Calculated properties

ordered CdTe0.75S0.25 (space group Pmm2), point defect S_{Cd}, site at 0 0 0, multiplicity 1, Wyckoff letter a
functional: r2SCAN+rVV10 with HSE06 band edges
remark: further charges may be stable
zero phonon line (hole capture at charge -2): 1.01 eV
relaxation energy (hole capture at charge -2): 0.24 eV
mean phonon energy (hole capture at charge -2): 17 meV
lower bound on the Huang Rhys factor (hole capture at charge -2): 14.4
classical barrier to nonradiative capture (hole capture at charge -2): 0.60 eV
emission peak if radiative (hole capture at charge -2): 0.76 eV

BeGaAlTe4 (space group I-4), (001)-plane biaxial strain: +1.6%, cell clamped out of plane
functional: HISS+SOC
calculated smallest direct gap: 2.436 eV
energy relative to the unstrained cell: 4.114 meV/atom
mean in-plane stress, positive in tension: 1.387 GPa

rutile-type ruthenium dioxide, +1.5% (110) biaxial strain
functional: GGA-PBEsol
lowest optical phonon at the zone centre (negative if imaginary): 183.7 cm⁻¹

Y4Ag3In (space group R-3m)
functional: r²SCAN
interband ε2 (0.5 eV): 55
interband ε2 (0.75 eV): 26
interband ε2 (1 eV): 16
interband ε2 (1.25 eV): 14
interband ε2 (1.5 eV): 13
interband ε2 (2 eV): 11

CuTeF6 (space group C2/c)
functional: r2SCAN shifted to the HSE06 gap
refractive index at long wavelengths: 1.80
electronic permittivity: 3.23
refractive index at 589 nm: 1.89
birefringence at long wavelengths: 0.129
birefringence at 589 nm: 0.172
Abbe number: 8.2

Zn2FeCr3O8 (space group R-3m), evaluated at temperature T = 300 K
functional: r2SCAN+U
cubic forces at classical thermal displacements percent of harmonic: 15
four phonon percent of heat carrying phonons scattering: 5
tunnelling percent of conductivity: 1

FeCoRuGe (space group F-43m)
functional: r²SCAN
site moments (Fe): 3.14 μB
site moments (Co): 1.54 μB
site moments (Ru): 0.50 μB

Li2SiS3 (space group Cmc21), P = 6 GPa
functional: DFT-LDA
calculated smallest direct gap: 3.098 eV

BaAlF6 (space group Fm-3m)
functional: HSE
calculated band gap: 0.00 eV

CaLa5Zn6 (space group Cmmm)
functional: r²SCAN
elastic constant (C44): 32.3 GPa
elastic constant (C55): 33.3 GPa
elastic constant (C66): 16.5 GPa

Y2InSn3 (001) surface (space group Amm2)
functional: r²SCAN
surface energy: 0.76 J/m2

MgMnV5O12 (space group P1)
functional: r2SCAN+U
energy above hull: 76 meV/atom
density: 3.73 g/cm³

a-Nd0.9Hf0.1O1.55/GaN gate stack
functional: r2SCAN with hybrid band edges
remark: a learned potential made the glass; 4f levels left out
hole barrier: 0.306 eV

Ca2Rh3Ge (space group R-3m)
functional: r²SCAN
mean Bader charge (Ca): 1.32 e
mean Bader charge (Rh): -0.83 e
mean Bader charge (Ge): -0.14 e

RbBa2NpS5 (space group Immm)
functional: r2SCAN+rVV10
field gradient Vzz (Rb): 3.43 ×10²¹ V/m²
field gradient's asymmetry (Rb): 0.24
quadrupole coupling size (Rb): 11.1 MHz
highest NQR line (Rb): 5.59 MHz
field gradient Vzz (Ba): -6.80 ×10²¹ V/m²
field gradient's asymmetry (Ba): 0.27

CaIrSn2 (space group Cmcm)
functional: r²SCAN
shear modulus: 44 GPa
Young's modulus: 112 GPa

PtCu2Au8 (space group C2/m)
functional: r²SCAN
nearest neighbours (Cu–Au): 2.69 Å
nearest neighbours (Pt–Au): 2.81 Å

Pa2I8Cl (space group C2/m)
functional: HSE
calculated least direct gap: 0.77 eV

PbCd3SeTe3 (space group Pmm2), -0.5% biaxial strain in the (001) plane
functional: r²SCAN
volume: 36.3 Å³/atom

Ga2AlP3 (space group Cm), at 4 GPa
functional: HSE06@PBE
calculated band gap: 2.20 eV

scandium vanadate (space group P2/c)
functional: r²SCAN
remark: doubtful: two programs disagree under PBEsol
static permittivity: 63.9

Mg3Ir4Ge4 (space group Immm)
functional: r²SCAN
electrons per atom (filled shells, Ir 5d): 8.3
band centre from the Fermi level (filled shells, Ir 5d): -2.99 eV
electrons per atom (filled shells, Ge 4s): 1.5
band centre from the Fermi level (filled shells, Ge 4s): -9.13 eV
electrons per atom (filled shells, Ge 4p): 2.8
band centre from the Fermi level (filled shells, Ge 4p): -4.26 eV

Co4Ga (space group I4/m), double counting: fixed, bands: pbesol, kelvin: 600
functional: PBEsol+DMFT at 600 K with a fixed double counting, paramagnetic
paramagnet's gap by DMFT: 0.0 eV
mass enhancement by DMFT: 2.09
electronic heat capacity coefficient γ by DMFT, per formula unit: 59.2 mJ/(mol K²)
paramagnet's largest lasting local moment along one axis by DMFT: 0.67 μB
largest instantaneous local moment along one axis by DMFT: 1.57 μB

ErAl2Ge2 (space group P-3m1)
functional: r²SCAN
width of hyperbolic range: 0.55 eV
mean interband ε2 from 800 to 2500 nm: 16